Calculated properties

Within PBEsol, triclinic In2P2S2Te5Se (P1) (uniaxially strained by +1% along [010]) is found to have a frequency of the lowest Γ-point optical mode (negative values denote imaginary frequencies) of 26.18 cm-1. wurtzite CdSe (P63mc) (-1% (10-10) biaxial strain) was studied in HSE06, where its frequency of the lowest Γ-point optical mode (negative values denote imaginary frequencies) equals 35.43 cm-1. Within PET-OMat-S (machine-learned potential), orthorhombic TiNbCo5Ni (Pmm2) is found to have a frequency of the lowest Γ-point optical mode (negative values denote imaginary frequencies) of 154.7 cm-1. Within PBEsol, trigonal Cs3HF2 (P-3m1) is found to have a frequency of the lowest Γ-point optical mode (negative values denote imaginary frequencies) of 37.47 cm-1. Within PBEsol, rhombohedral ZnB2SiO6 (R-3) is found to have a frequency of the lowest Γ-point optical mode (negative values denote imaginary frequencies) of 178.1 cm-1, a one-third of the trace of the high-frequency dielectric tensor of 3.547, a directionally averaged long-wavelength refractive index of 1.883 and a n_e − n_o of -0.100. tetragonal CaMg6In2 (P4/mmm) was studied in r2SCAN, where its frequency of the lowest Γ-point optical mode (negative values denote imaginary frequencies) equals 59.65 cm-1. LaScP (I4/mmm) was studied in PET-OMAD-S (machine-learned potential), where its frequency of the lowest Γ-point optical mode (negative values denote imaginary frequencies) equals 107.9 cm-1. rhombohedral BaLa2Pt (R3m) was studied in r2SCAN, where its frequency of the lowest Γ-point optical mode (negative values denote imaginary frequencies) equals 23.39 cm-1. Within PBE0, rhombohedral CdZn6S7 (R3m) is found to have a frequency of the lowest Γ-point optical mode (negative values denote imaginary frequencies) of 32.91 cm-1. Within HISS, EuAg5 (F-43m) is found to have a frequency of the lowest Γ-point optical mode (negative values denote imaginary frequencies) of 49.74 cm-1. Within PBEsol, Hf5AlC2 (P-6m2) is found to have a frequency of the lowest Γ-point optical mode (negative values denote imaginary frequencies) of 46.08 cm-1, an e-ph resistivity at room temperature (I ∥ ab) of 25.34 μΩ-cm, a c-axis ρ_e-ph at room temperature of 149.3 μΩ-cm and a conduction-electron mean free path at room temperature of 7.213 nm. tetragonal LiAgSc2Te4 (I-4) was studied in r2SCAN, where its frequency of the lowest Γ-point optical mode (negative values denote imaginary frequencies) equals 34.31 cm-1, its one-third of the trace of the high-frequency dielectric tensor equals 6.379, its directionally averaged long-wavelength refractive index equals 2.526 and its n_e − n_o equals -0.006. cubic LiLuNiSn (F-43m) (+1% (001) biaxial strain) was studied in PBEsol, where its frequency of the lowest Γ-point optical mode (negative values denote imaginary frequencies) equals 142.6 cm-1. Within r2SCAN, triclinic Ag2InScSe3S (P1) is found to have a frequency of the lowest Γ-point optical mode (negative values denote imaginary frequencies) of 23.82 cm-1, a one-third of the trace of the high-frequency dielectric tensor of 6.641 and a directionally averaged long-wavelength refractive index of 2.577. SrBi2TiO6 (R3) (at 4 GPa) was studied in PBEsol, where its frequency of the lowest Γ-point optical mode (negative values denote imaginary frequencies) equals 98.37 cm-1, its one-third of the trace of the high-frequency dielectric tensor equals 6.449, its directionally averaged long-wavelength refractive index equals 2.540 and its n_e − n_o equals -0.183. tetragonal TiPtHg (P4/nmm) (+3.6% [100]/[001] shear strain) was studied in r2SCAN, where its frequency of the lowest Γ-point optical mode (negative values denote imaginary frequencies) equals 37.60 cm-1. tetragonal Hf2RhZn (P4/mmm) was studied in PET-OMAD-S (machine-learned potential), where its frequency of the lowest Γ-point optical mode (negative values denote imaginary frequencies) equals 82.48 cm-1. orthorhombic Ca2Au3Ga (Pmm2) was studied in r2SCAN, where its frequency of the lowest Γ-point optical mode (negative values denote imaginary frequencies) equals 47.18 cm-1. Nb5Mo3 (P4/mmm) was studied in HSE06, where its frequency of the lowest Γ-point optical mode (negative values denote imaginary frequencies) equals 42.09 cm-1. Within PBEsol, Ta2SiGe3 (P3m1) is found to have a frequency of the lowest Γ-point optical mode (negative values denote imaginary frequencies) of -43.65 cm-1. Within HSE06, trigonal SrMn2Sb2 (P-3m1) (biaxially strained by +2% in the (0001) plane, cell otherwise fixed) (remark: not the ground state; doubtful: it relaxed to a cell whose proportions differ from the given one's by over 8%) is found to have a frequency of the lowest Γ-point optical mode (negative values denote imaginary frequencies) of 61.57 cm-1. Within r2SCAN, rock-salt YN (uniaxially strained by +3% along [001]) is found to have a frequency of the lowest Γ-point optical mode (negative values denote imaginary frequencies) of -32.27 cm-1. Within PBEsol, monoclinic Y3AlGeO8 (Cm) is found to have a frequency of the lowest Γ-point optical mode (negative values denote imaginary frequencies) of -76.76 cm-1, a one-third of the trace of the high-frequency dielectric tensor of 4.075 and a directionally averaged long-wavelength refractive index of 2.019. monoclinic LaCuSnS3 (P21/m) (+2% (001) biaxial strain) was studied in r2SCAN (remark: doubtful: it relaxed to a cell whose proportions differ from the given one's by over 8%), where its frequency of the lowest Γ-point optical mode (negative values denote imaginary frequencies) equals 48.78 cm-1, its one-third of the trace of the high-frequency dielectric tensor equals 7.285 and its directionally averaged long-wavelength refractive index equals 2.699. rhombohedral KNa2BiBr6 (R3) (+1.6% (0001) biaxial strain) was studied in HISS, where its frequency of the lowest Γ-point optical mode (negative values denote imaginary frequencies) equals 43.62 cm-1. trigonal Na2AgF3 (P-3m1) was studied in WC, where its frequency of the lowest Γ-point optical mode (negative values denote imaginary frequencies) equals 74.64 cm-1. tetragonal Pd5SnSe2 (I4/mmm) was studied in r2SCAN+D3(BJ), where its frequency of the lowest Γ-point optical mode (negative values denote imaginary frequencies) equals 67.00 cm-1. Within PET-OMAD-S (machine-learned potential), tetragonal KLiMgS2 (I-4m2) is found to have a frequency of the lowest Γ-point optical mode (negative values denote imaginary frequencies) of 63.17 cm-1, a Tr(κ_L)/3 at room temperature of 2.060 W/m·K, a lattice thermal conductivity perpendicular to the c axis at room temperature of 2.674 W/m·K, a c-axis component of the lattice thermal conductivity tensor at room temperature of 0.832 W/m·K and an isotropic average of the lattice thermal conductivity tensor at room temperature in the absence of isotopic disorder of 2.110 W/m·K. monoclinic Ti4NO (P2/m) (in the unit cell of Ti4CO) was studied in MACE-MPA-0 (machine-learned potential), where its frequency of the lowest Γ-point optical mode (negative values denote imaginary frequencies) equals 151.2 cm-1. tetragonal AgRuAu2 (I-4m2) was studied in r2SCAN, where its frequency of the lowest Γ-point optical mode (negative values denote imaginary frequencies) equals 104.6 cm-1. Within optB88-vdW, SnSeTe (P-3m1) is found to have a frequency of the lowest Γ-point optical mode (negative values denote imaginary frequencies) of 34.10 cm-1. Within MACE-MPA-0 (machine-learned potential), orthorhombic RuRhCo6 (Pmm2) is found to have a frequency of the lowest Γ-point optical mode (negative values denote imaginary frequencies) of 107.2 cm-1.